Computed values

crystal; symmetry; system; theory; remark; result
Ca2Au4Al3Ge; P-4m2; -; DFT (r2SCAN); -; "energy above the hull (EAH) 61 meV per atom; atomisation energy per atom 3.87 eV per atom; density of states at the Fermi level 0.36 per eV per atom; band-structure Sommerfeld coefficient γ_band 8.5 mJ/(mol K²); crystal density 8.41 g/cm3; spin-orbit-corrected formation energy per atom -0.647 eV per atom"
AuRhS2; R-3m; -; DFT (r2SCAN); -; "entropy of lattice vibrations at 50 K 18.8 J/(mol K); entropy of lattice vibrations at 100 K 42.8 J/(mol K); entropy of lattice vibrations at 200 K 85.2 J/(mol K); entropy of lattice vibrations at 298 K 118.0 J/(mol K); entropy of lattice vibrations at 600 K 182.8 J/(mol K); entropy of lattice vibrations at 1000 K 232.4 J/(mol K)"
Rh3PdSn2; Cmmm; -; DFT (r2SCAN); -; "energy above the hull (EAH) 81 meV per atom; atomisation energy per atom 4.83 eV per atom; density of states at the Fermi level 0.58 per eV per atom; band-structure Sommerfeld coefficient γ_band 8.22 mJ/(mol K²); crystal density 11.39 g/cm3; spin-orbit-corrected formation energy per atom -0.333 eV per atom"
Pd8P2Te; C2/m, No. 12; -; DFT (r2SCAN); -; "energy above the hull (EAH) 51 meV per atom; atomisation energy per atom 4.22 eV per atom; density of states at the Fermi level 0.37 per eV per atom; band-structure Sommerfeld coefficient γ_band 9.7 mJ/(mol K²); crystal density 10.14 g/cm3; spin-orbit-corrected formation energy per atom -0.408 eV per atom"
Ba3MgIr2O9; P63/mmc; -; DFT (r2SCAN); -; "energy above the hull (EAH) 6 meV per atom; atomisation energy per atom 5.32 eV per atom; density of states at the Fermi level 0.18 per eV per atom; band-structure Sommerfeld coefficient γ_band 6.5 mJ/(mol K²); crystal density 7.86 g/cm3; spin-orbit-corrected formation energy per atom -2.155 eV per atom"
RuCuZn2; P42/mmc; -; PBEsol+DMFT; -; γ 8.128 mJ/(mol K²)
Co(IO3)2; P21, No. 4; -; DFT (r2SCAN); -; "entropy of lattice vibrations at 50 K 20.7 J/(mol K); entropy of lattice vibrations at 100 K 64.8 J/(mol K); entropy of lattice vibrations at 200 K 145.8 J/(mol K); entropy of lattice vibrations at 298 K 210.6 J/(mol K); entropy of lattice vibrations at 600 K 346.5 J/(mol K); entropy of lattice vibrations at 1000 K 455.4 J/(mol K)"
potassium molybdenum bromide KMoBr6; R-3m, No. 166; keeping the RbMoBr6 lattice; PBEsol+DMFT; -; γ 54.352 mJ/(mol K²)
Ti4MoCu3; P4/mmm; -; PBEsol+DMFT; -; γ 44.576 mJ/(mol K²)
Ti4Nb3Al9 intermetallic; P4/mmm, No. 123; -; DFT (r2SCAN); -; "energy above the hull (EAH) 47 meV per atom; atomisation energy per atom 4.80 eV per atom; density of states at the Fermi level 0.60 per eV per atom; band-structure Sommerfeld coefficient γ_band 22.7 mJ/(mol K²); crystal density 4.57 g/cm3"
thorium ruthenium boride ThRu2B2; Fddd, No. 70; -; DFT (r2SCAN); -; "energy above the hull (EAH) 0.0 meV per atom; atomisation energy per atom 6.82 eV per atom; density of states at the Fermi level 0.28 per eV per atom; band-structure Sommerfeld coefficient γ_band 3.30 mJ/(mol K²); crystal density 10.19 g/cm3; spin-orbit-corrected formation energy per atom -0.643 eV per atom"
zirconium cobalt nickel silicide Zr2CoNi3Si4; P-4m2, No. 115; -; DFT (r2SCAN); -; "energy above the hull (EAH) 6 meV per atom; atomisation energy per atom 5.69 eV per atom; density of states at the Fermi level 0.30 per eV per atom; band-structure Sommerfeld coefficient γ_band 7.0 mJ/(mol K²); crystal density 6.52 g/cm3"
CoGa intermetallic; R-3m, No. 166; -; DFT (r2SCAN); -; "coefficient of linear expansion at room temperature averaged over the three principal axes 11.34 10⁻⁶/K; Grüneisen parameter at room temperature 2.031; isobaric heat capacity at room temperature 47.78 J/(mol K); standard entropy at 298.15 K 57.52 J/(mol K)"
Ba2HfZrPd4; P4/mmm; -; a learned potential, harmonic, at constant volume, without any electrons' part, on a structure that the potential relaxed and DFT didn't; -; lattice specific heat C_v at 298 K (harmonic phonons, ML potential) 195.2 J/(mol K)
Sr2Cu3AuGa4 intermetallic; P-4m2, No. 115; -; DFT (r2SCAN); -; "energy above the hull (EAH) 65 meV per atom; atomisation energy per atom 3.39 eV per atom; density of states at the Fermi level 0.43 per eV per atom; band-structure Sommerfeld coefficient γ_band 10.2 mJ/(mol K²); crystal density 7.22 g/cm3; spin-orbit-corrected formation energy per atom -0.389 eV per atom"
Mn(H2PO4)2·2H2O; P21/c; -; r2SCAN+U+rVV10; -; "C_v(50 K) 48 J/(mol K); C_v(100 K) 109 J/(mol K); C_v(200 K) 193 J/(mol K); C_v(298 K) 258 J/(mol K); C_v(600 K) 372 J/(mol K); C_v(1000 K) 435 J/(mol K)"
manganese iridium sulfide MnIrS3; R-3, No. 148; -; DFT (r2SCAN); -; "C_v(50 K) 22.0 J/(mol K); C_v(100 K) 58.0 J/(mol K); C_v(200 K) 97.5 J/(mol K); C_v(298 K) 111.0 J/(mol K); C_v(600 K) 121.0 J/(mol K); C_v(1000 K) 123.5 J/(mol K)"
Pd4Al intermetallic; I4/m, No. 87; keeping the Ni4Al lattice; PBEsol+DMFT; -; γ 2.895 mJ/(mol K²)
amorphous Sb10Te75Se15; -; -; r2SCAN+rVV10; a learned potential made the glass; "lattice vibrational entropy at room temperature 6.11 k_B per atom; zero point energy E_ZP 16.9 meV per atom"
MgGa5Al intermetallic; P4/mmm, No. 123; -; DFT (r2SCAN); -; "energy above the hull (EAH) 100 meV per atom; atomisation energy per atom 2.75 eV per atom; density of states at the Fermi level 0.32 per eV per atom; band-structure Sommerfeld coefficient γ_band 5.32 mJ/(mol K²); crystal density 5.17 g/cm3"
Dy2ErIn3Te6; C2/m; -; r2SCAN+rVV10; 4f levels left out; "energy above the hull (EAH) 21 meV per atom; density of states at the Fermi level 0.016 per eV per atom; band-structure Sommerfeld coefficient γ_band 0.5 mJ/(mol K²); crystal density 6.74 g/cm3; spin-orbit-corrected formation energy per atom -1.114 eV per atom"
lithium lead oxide Li8PbO6; R-3, No. 148; -; harmonic phonons in HSE06 (as a correction to r2SCAN's); -; "vibrational entropy at 298 K (HSE06) 237 J/(mol K); isochoric phonon heat capacity at 298 K (harmonic, HSE06 hybrid functional) 276 J/(mol K); HSE06 ratio of the top to the bottom of the first phonon gap (1 if gapless) 1.04; highest Γ-point phonon frequency without LO-TO splitting (HSE06) 624 cm^-1; HSE06 imaginary soft-mode frequency (most negative value, 0 if none) 0 cm^-1; minimum Γ-point optical mode frequency with the HSE06 hybrid functional (imaginary modes negative) 172 cm^-1"
NiPtTe10; C2/m; -; PBEsol+DMFT; -; γ 14.17 mJ/(mol K²)
ordered SrS0.5Se0.5; R-3m, No. 166; -; DFT (PBEsol); -; standard entropy at 298.15 K 74.52 J/(mol K)
scandium hafnium titanium nitride ScHfTi2N4; P2/m, No. 10; -; PBEsol+DMFT; -; γ 8.184 mJ/(mol K²)
silver niobium selenide Ag3NbSe4; P-43m, No. 215; -; r2SCAN+rVV10; -; "C_v(50 K) 80.8 J/(mol K); C_v(100 K) 140.8 J/(mol K); C_v(200 K) 180.0 J/(mol K); C_v(298 K) 190.4 J/(mol K); C_v(600 K) 196.8 J/(mol K); C_v(1000 K) 198.4 J/(mol K)"
Mn2RuAs; F-43m; -; DFT (r2SCAN); -; "energy above the hull (EAH) 194 meV per atom; atomisation energy per atom 4.04 eV per atom; density of states at the Fermi level 0.65 per eV per atom; band-structure Sommerfeld coefficient γ_band 6.16 mJ/(mol K²); crystal density 8.59 g/cm3"
MgCo3Al2 intermetallic; -; (110)-oriented slab, around 8 angstroms thick, outermost aluminum swapped out for thallium; PBEsol+DMFT; -; γ 48.498 mJ/(mol K²)
rubidium aluminum selenide RbAlSe2; Fddd, No. 70; -; r2SCAN+rVV10; -; "entropy of lattice vibrations at 50 K 33.6 J/(mol K); entropy of lattice vibrations at 100 K 72.8 J/(mol K); entropy of lattice vibrations at 200 K 126.4 J/(mol K); entropy of lattice vibrations at 298 K 162.0 J/(mol K); entropy of lattice vibrations at 600 K 229.2 J/(mol K); entropy of lattice vibrations at 1000 K 279.2 J/(mol K)"
Ta2TiSiC4; P3m1, No. 156; -2% (10-10) biaxial strain; PBEsol+DMFT; -; γ 9.904 mJ/(mol K²)
Rh2CoAl intermetallic; P3m1, No. 156; (11-20) surface, thickness t = 4.0 Å; PBEsol+DMFT; -; γ 64.20 mJ/(mol K²)
Tl3MnSb2Se6; C2/m, No. 12; -; r2SCAN+rVV10; -; "energy above the hull (EAH) 15 meV per atom; atomisation energy per atom 3.16 eV per atom; density of states at the Fermi level 0.37 per eV per atom; band-structure Sommerfeld coefficient γ_band 10.4 mJ/(mol K²); crystal density 7.26 g/cm3; spin-orbit-corrected formation energy per atom -0.436 eV per atom"